Calculated properties

HSE06 + SOC predicts that electrons in Zr2TiNi4Sb4 [I-42m] has a thermopower S with 1e+18 carriers/cm³ at 300 K of -522 uV/K, a thermopower S with 1e+19 carriers/cm³ at 300 K of -328 uV/K, a thermopower S with 1e+20 carriers/cm³ at 300 K of -155 uV/K and a thermopower S with 1e+21 carriers/cm³ at 300 K of -52 uV/K.

HSE06 + SOC gives hole carriers in tetragonal lanthanum gold oxide (LaAuO) [P4/nmm] a thermopower S with 1e+18 carriers/cm³ at 300 K of 492 uV/K, a thermopower S with 1e+19 carriers/cm³ at 300 K of 305 uV/K, a thermopower S with 1e+20 carriers/cm³ at 300 K of 122 uV/K and a thermopower S with 1e+21 carriers/cm³ at 300 K of 60 uV/K.

r2SCAN + SOC gives hole carriers in orthorhombic niobium iridium germanide (NbIrGe) [Pnma] (remark: The undoped crystal's own electrons and holes change the coefficient by 10 μV/K or more up to 10²¹ per cm³ at 300 K, up to 10²¹ at 600 K and up to 10²¹ at 900 K, and the second set's often at heavier doping and lower temperature too. Those values, of which some even have their sign reversed, hang on the overlap, and on giving electrons and holes the same relaxation time) a thermopower S with 1e+18 carriers/cm³ at 300 K of 1 uV/K, a thermopower S with 1e+19 carriers/cm³ at 300 K of 1 uV/K, a thermopower S with 1e+20 carriers/cm³ at 300 K of 1 uV/K and a thermopower S with 1e+21 carriers/cm³ at 300 K of 1 uV/K.

r2SCAN + SOC gives hole carriers in tetragonal ordered GaSb₀.₇₅As₀.₂₅ [I4̄2m] (remark: The undoped crystal's own electrons and holes change the coefficient by 10 μV/K or more up to 10¹⁸ per cm³ at 600 K and up to 10¹⁹ at 900 K, and the second set's often at heavier doping and lower temperature too. Those values, of which some even have their sign reversed, hang on the gap, and on giving electrons and holes the same relaxation time. r2SCAN usually makes a gap too narrow. HSE06 gives these bands a gap of 0.73 eV) a thermopower S with 1e+18 carriers/cm³ at 300 K of 394 uV/K, a thermopower S with 1e+19 carriers/cm³ at 300 K of 207 uV/K and a thermopower S with 1e+20 carriers/cm³ at 300 K of 72 uV/K.

HSE06 + SOC predicts that conduction-band electrons in rhombohedral bismuth magnesium oxide (BiMgO₃) [R3] has a thermopower S with 1e+18 carriers/cm³ at 300 K of -506 uV/K, a thermopower S with 1e+19 carriers/cm³ at 300 K of -310 uV/K, a thermopower S with 1e+20 carriers/cm³ at 300 K of -134 uV/K and a thermopower S with 1e+21 carriers/cm³ at 300 K of -37 uV/K.

HSE06 + SOC gives hole carriers in triclinic P₂S₇ [P1̄] a thermopower S with 1e+18 carriers/cm³ at 300 K of 620 uV/K, a thermopower S with 1e+19 carriers/cm³ at 300 K of 422 uV/K, a thermopower S with 1e+20 carriers/cm³ at 300 K of 227 uV/K and a thermopower S with 1e+21 carriers/cm³ at 300 K of 60 uV/K.

r2SCAN + SOC predicts that hole carriers in wurtz-stannite AgCd₂GaS₄ has a thermopower S with 1e+18 carriers/cm³ at 300 K of 540 uV/K, a thermopower S with 1e+19 carriers/cm³ at 300 K of 344 uV/K, a thermopower S with 1e+20 carriers/cm³ at 300 K of 171 uV/K and a thermopower S with 1e+21 carriers/cm³ at 300 K of 71 uV/K.

r2SCAN + SOC predicts that hole carriers in triclinic C₁₂H₁₀Br₄Hg₂N₄ [P1̄] (remark: The holes are so heavy that they may hop rather than move in bands, which the calculation assumes) has a thermopower S with 1e+18 carriers/cm³ at 300 K of 699 uV/K, a thermopower S with 1e+19 carriers/cm³ at 300 K of 501 uV/K, a thermopower S with 1e+20 carriers/cm³ at 300 K of 303 uV/K and a thermopower S with 1e+21 carriers/cm³ at 300 K of 109 uV/K.

r2SCAN + SOC gives conduction-band electrons in tetragonal ZrCuGeAs [P4/nmm] (remark: The undoped crystal's own electrons and holes change the coefficient by 10 μV/K or more up to 10²¹ per cm³ at 300 K, up to 10²¹ at 600 K and up to 10²¹ at 900 K, and the second set's often at heavier doping and lower temperature too. Those values hang on the overlap, and on giving electrons and holes the same relaxation time. r2SCAN can close a real gap) a thermopower S with 1e+21 carriers/cm³ at 300 K of -5 uV/K.

HSE06 + SOC predicts that conduction-band electrons in orthorhombic Bi₄O₄Se₃ [Amm2] has a thermopower S with 1e+18 carriers/cm³ at 300 K of -472 uV/K, a thermopower S with 1e+19 carriers/cm³ at 300 K of -278 uV/K, a thermopower S with 1e+20 carriers/cm³ at 300 K of -104 uV/K and a thermopower S with 1e+21 carriers/cm³ at 300 K of -33 uV/K.

HSE06 + SOC predicts that conduction-band electrons in trigonal YHfSbO₆ [P3̄1c] has a thermopower S with 1e+18 carriers/cm³ at 300 K of -423 uV/K, a thermopower S with 1e+19 carriers/cm³ at 300 K of -231 uV/K, a thermopower S with 1e+20 carriers/cm³ at 300 K of -82 uV/K and a thermopower S with 1e+21 carriers/cm³ at 300 K of -72 uV/K.

HSE06 + SOC predicts that conduction-band electrons in monoclinic Ag₃Sc(AsO₄)₂ [C2/m] has a thermopower S with 1e+18 carriers/cm³ at 300 K of -374 uV/K, a thermopower S with 1e+19 carriers/cm³ at 300 K of -187 uV/K and a thermopower S with 1e+20 carriers/cm³ at 300 K of -56 uV/K.

HSE06 + SOC predicts that holes in CaGa2SnO6 [R-3] has a thermopower S with 1e+18 carriers/cm³ at 300 K of 817 uV/K, a thermopower S with 1e+19 carriers/cm³ at 300 K of 619 uV/K, a thermopower S with 1e+20 carriers/cm³ at 300 K of 421 uV/K and a thermopower S with 1e+21 carriers/cm³ at 300 K of 226 uV/K.

HSE06 + SOC gives conduction-band electrons in orthorhombic Ca₂(PO₄)Cl [Pbcm] a thermopower S with 1e+18 carriers/cm³ at 300 K of -405 uV/K, a thermopower S with 1e+19 carriers/cm³ at 300 K of -214 uV/K and a thermopower S with 1e+20 carriers/cm³ at 300 K of -70 uV/K.

r2SCAN + SOC predicts that holes in ScAl7N8 [Cm] has a thermopower S with 1e+18 carriers/cm³ at 300 K of 734 uV/K, a thermopower S with 1e+19 carriers/cm³ at 300 K of 536 uV/K, a thermopower S with 1e+20 carriers/cm³ at 300 K of 340 uV/K and a thermopower S with 1e+21 carriers/cm³ at 300 K of 153 uV/K.

HSE06 + SOC predicts that conduction-band electrons in rhombohedral sodium strontium bismuth oxide (NaSr₃BiO₆) [R3̄c] has a thermopower S with 1e+18 carriers/cm³ at 300 K of -396 uV/K, a thermopower S with 1e+19 carriers/cm³ at 300 K of -206 uV/K and a thermopower S with 1e+20 carriers/cm³ at 300 K of -66 uV/K.

r2SCAN + SOC gives electrons in zinc-blende CdSe [F-43m] a thermopower S with 1e+18 carriers/cm³ at 300 K of -203 uV/K and a thermopower S with 1e+19 carriers/cm³ at 300 K of -67 uV/K.

HSE06 + SOC gives hole carriers in monoclinic Tl₂CO₃ [C2/m] a thermopower S with 1e+18 carriers/cm³ at 300 K of 630 uV/K, a thermopower S with 1e+19 carriers/cm³ at 300 K of 432 uV/K, a thermopower S with 1e+20 carriers/cm³ at 300 K of 241 uV/K and a thermopower S with 1e+21 carriers/cm³ at 300 K of 89 uV/K.

HSE06 + SOC predicts that holes in ZrZn [Pm-3m] has a thermopower S with 1e+18 carriers/cm³ at 300 K of 35 uV/K, a thermopower S with 1e+19 carriers/cm³ at 300 K of 35 uV/K, a thermopower S with 1e+20 carriers/cm³ at 300 K of 38 uV/K and a thermopower S with 1e+21 carriers/cm³ at 300 K of 33 uV/K.

HSE06 + SOC gives conduction-band electrons in chalcopyrite ZnGeAs₂ a thermopower S with 1e+18 carriers/cm³ at 300 K of -152 uV/K, a thermopower S with 1e+19 carriers/cm³ at 300 K of -77 uV/K and a thermopower S with 1e+20 carriers/cm³ at 300 K of -84 uV/K.

HSE06 + SOC gives electrons in ZrTeO5 [C2/c] a thermopower S with 1e+18 carriers/cm³ at 300 K of -424 uV/K, a thermopower S with 1e+19 carriers/cm³ at 300 K of -231 uV/K and a thermopower S with 1e+20 carriers/cm³ at 300 K of -79 uV/K.

r2SCAN + SOC gives holes in Y2GeO5 [P21/c] a thermopower S with 1e+18 carriers/cm³ at 300 K of 719 uV/K, a thermopower S with 1e+19 carriers/cm³ at 300 K of 520 uV/K, a thermopower S with 1e+20 carriers/cm³ at 300 K of 322 uV/K and a thermopower S with 1e+21 carriers/cm³ at 300 K of 122 uV/K.

r2SCAN + SOC predicts that conduction-band electrons in hexagonal sodium arsenide (Na₃As) [P6₃/mmc] (remark: The undoped crystal's own electrons and holes change the coefficient by 10 μV/K or more up to 10¹⁸ per cm³ at 900 K, and the second set's often at heavier doping and lower temperature too. Those values hang on the gap, and on giving electrons and holes the same relaxation time. r2SCAN usually makes a gap too narrow. HSE06 gives these bands a gap of 0.66 eV) has a thermopower S with 1e+18 carriers/cm³ at 300 K of -209 uV/K, a thermopower S with 1e+19 carriers/cm³ at 300 K of -72 uV/K and a thermopower S with 1e+20 carriers/cm³ at 300 K of -22 uV/K.

r2SCAN + SOC gives hole carriers in elpasolite Cs₂NaErF₆ (remark: The holes are so heavy that they may hop rather than move in bands, which the calculation assumes) a thermopower S with 1e+18 carriers/cm³ at 300 K of 850 uV/K, a thermopower S with 1e+19 carriers/cm³ at 300 K of 652 uV/K, a thermopower S with 1e+20 carriers/cm³ at 300 K of 454 uV/K and a thermopower S with 1e+21 carriers/cm³ at 300 K of 262 uV/K.